Calculated properties

EuCdGeSe4 in No. 40 by HSE06 hybrid DFT → atomic volume 28.1 Å³/atom
PbCl2-type strontium fluoride by r2SCAN meta-GGA → elastic shear modulus 30 GPa, Young's modulus (Y) 78 GPa [expt.: SrF2 (Fm-3m): shear modulus = 34.9 GPa (260 K, Hill average of single-crystal elastic constants), Young's modulus = 89 GPa]
Mn3Ga2Al in No. 65 by r2SCAN meta-GGA → atomic volume 14.0 Å³/atom
Bi10Se3 in R-3m by r²SCAN+rVV10 → elastic shear modulus 19.5 GPa, Young's modulus (Y) 49.7 GPa, Poisson's ratio ν 0.28, density 9.05 g/cm3, inverse volume compressibility 33.9 GPa, universal anisotropy index A^U 2.2
BaSrMgAs2 in No. 36 by ensemble Monte Carlo (on r²SCAN's valleys corrected by HSE06) → electron velocity roll-off from the peak field E_p to 2E_p 25 %, electron peak velocity v_peak 1.17 10⁷ cm/s, field E at which electron v_d reaches 90% of v_max 47 kV/cm, μ_e along the field (Monte Carlo) 240 cm2/V·s, electron peak-velocity field 63 kV/cm, mean electron energy ⟨E⟩ (F = 100 kV/cm) 0.409 eV
La3As2Bi in No. 164 by r2SCAN meta-GGA → atomic volume 32.0 Å³/atom
In4BiSb3 in No. 215, +0.8% uniaxial strain along [001] by CAM-B3LYP → theoretical E_g 1.65 eV
ThRh4B4 in No. 137 by r2SCAN meta-GGA → density of states at the Fermi level with spin-orbit coupling 0.35 per eV per atom
La3BC2Br2 in No. 62 by r2SCAN meta-GGA → resistivity–mean free path product along the worst axis 784 ×10⁻¹⁶ Ω m²
Cu2Al5 in No. 139, -2.25% biaxial strain in the (100) plane by EAM (force field) → strain energy per atom 9.969 meV per atom, half-trace of the in-plane stress tensor (compression negative) -4.927 GPa
TaS3 (tantalum trisulfide) in No. 11 by r²SCAN+rVV10 → spectral reflectance R(λ) at 450 nm 31 %, spectral reflectance R(λ) at 550 nm 41 %, spectral reflectance R(λ) at 633 nm 43 %, spectral reflectance R(λ) at 650 nm 44 %
LiYW2O8 in P2/c, (100) surface, ending in O over half a plane of Li and O by r2SCAN meta-GGA → isotropic part of the surface stress tensor (positive for tension) 1.2 N/m
FrCuS in No. 63 by r²SCAN+rVV10 → main component V_zz of the EFG tensor at S -4.79 ×10²¹ V/m², EFG asymmetry parameter η at the S site 0.70, magnitude of C_Q(S) 8.03 MHz, highest NQR transition frequency for S 4.33 MHz
Gd3FeGaS7 in No. 173 by r2SCAN meta-GGA → main component V_zz of the EFG tensor at Ga -0.36 ×10²¹ V/m², EFG asymmetry parameter η at the Ga site 0.08, magnitude of C_Q(Ga) 1.48 MHz, highest NQR transition frequency for Ga 0.740 MHz
SrCa2Ag(001) slab in No. 63 by r2SCAN meta-GGA → surface energy 0.49 J m⁻²
Cs2HgClBr3 in No. 71, +1% biaxial strain in the (100) plane by r2SCAN meta-GGA → cell parameter a 5.482 angstrom, unit cell dimension b 5.670 angstrom, lattice parameter c 17.73 angstrom, density 4.469 g/cm3, average distance from each atom to its closest neighbor 3.015 angstrom, shortest Cl–neighbor distance in the first coordination shell 2.741 angstrom
NaICl4 (sodium tetrachloroiodate) in No. 15 by r²SCAN+rVV10 → main component V_zz of the EFG tensor at Na -0.35 ×10²¹ V/m², EFG asymmetry parameter η at the Na site 0.25, magnitude of C_Q(Na) 0.877 MHz, highest NQR transition frequency for Na 0.443 MHz, main component V_zz of the EFG tensor at I -178 ×10²¹ V/m², EFG asymmetry parameter η at the I site 0.00
YAuO2(10-10) slab in No. 194, 15.3 Å film by r2SCAN meta-GGA → E_vac − E_VBM 5.57 eV
Cs2MgCdAs2 in No. 115 by DFT (PBEsol) → ΔH_f -0.57 eV/atom
RbCdCl3 (rubidium cadmium chloride) in No. 62, Ag-on-Cd substitution, in the growth that favours it most by r²SCAN+rVV10 with HSE06 band edges → E_form (E_F at midgap) 0.28 eV
SrCoB in No. 129 by r2SCAN meta-GGA → a-axis plasma energy 2.1 eV, ħω_p,c 1.4 eV
TaVMo14 in No. 65 by r2SCAN meta-GGA → partial DOS of Ta 5d states at E_F per eV and Ta atom 0.27, partial DOS of V 3d states at E_F per eV and V atom 0.55, partial DOS of Mo 4d states at E_F per eV and Mo atom 0.42
BaGe4O9 in P321, Fe on Ge's site, site 1a at 0 0 0 by r²SCAN with HSE06 band edges (remark: further charges may be stable) → 300 K emission peak width (FWHM) for capture of a CBM electron by the +1 charge state 0.59 eV
Cu2CdSiS4 in No. 31, Cu vacancy defect by DD-RSH-CAM → (0/-1) level relative to the valence band maximum 0.13 eV, (0/-1) level's depth below the conduction band minimum 2.87 eV
D019 Ti3In in No. 194, at 300 K by r2SCAN meta-GGA → 50% quantile of the κ_L-weighted phonon frequency distribution 85 1/cm, 90% quantile of the κ_L-weighted phonon frequency distribution 189 1/cm
CaV0.25Sn0.75O3 in Pnma, random alloy by r²SCAN+U → average magnitude of the local V spin moment (atomic spheres) 0.79 Bohr magnetons
La4Ag2In5 in No. 10 by r2SCAN meta-GGA → main component V_zz of the EFG tensor at Ag 9.87 ×10²¹ V/m², EFG asymmetry parameter η at the Ag site 0.23
MnAu2 in No. 139 by r2SCAN meta-GGA → area fraction of {001} facets in the Wulff shape 2.4 %
RbTl2TmI6 in R3 by HSE06 hybrid DFT (remark: 4f levels left out) → theoretical E_g 4.01 eV
EuPS3 in No. 14 by r2SCAN meta-GGA → average Bader charge of Eu 1.55 e, average Bader charge of P 1.31 e, average Bader charge of S -0.95 e
Ca3Pd5Ga2 in No. 127 by r2SCAN meta-GGA → mean Ca Bader volume 13.6 Å3, mean Pd Bader volume 24.6 Å3, mean Ga Bader volume 14.5 Å3
Pb6S5 in C2/m, +2% biaxial strain in the (001) plane by DFT (PBEsol) (remark: without LO-TO splitting) → ω_max(Γ) 225 1/cm